First-principles data

Task: estimate the WC result for MgHfO3 (space group C2/m).
Answer: electron effective mass m* 0.40 mₑ

Q: What does r2SCAN give for sodium aluminum sulfide (NaAlS2) (space group R-3m)?
A: The electron effective mass m* is 0.28 mₑ.